Calculated properties

PbCdSSe [R3m] was studied in BLYP, where its cell volume V (hexagonal axes, Z = 3) equals 377.8 Å³ and its volume per atom equals 31.48 Å³.
Within PBE, RuPtNi2Al4 [R-3m, rhombohedral] is found to have a unit cell volume (hexagonal axes) of 317.2 Å³ and a number of atoms in the cell of 24.
Ge (germanium) [R-3m, rhombohedral] was studied in r2SCAN, where its unit cell volume (hexagonal axes) equals 1364 Å³ and its number of atoms in the cell equals 60.
Mg5Cd3S8 [P222] was studied in PET-MAD-S 1.6 (machine-learned potential), where its unit cell volume equals 378.1 Å³ and its number of formula units Z equals 1.
Ta2MoWS8 [Pmm2, orthorhombic] was studied in rVV10, where its cell volume equals 232.0 Å³ and its number of formula units Z equals 1.
Within rigid-ion Morse (force field), MgZnZr4O10 [Amm2] is found to have a unit cell volume of 440.7 Å³ and a number of atoms in the cell of 32.
CoNi2Zn [P4/mmm, tetragonal] was studied in PET-OMat-S (machine-learned potential), where its volume of the unit cell (4 atoms) equals 45.74 Å³.
Within r2SCAN, AuPS4 [C2/c, monoclinic] is found to have a unit cell volume of 683.3 Å³, a number of atoms in the cell of 24 and a volume per atom of 28.47 Å³.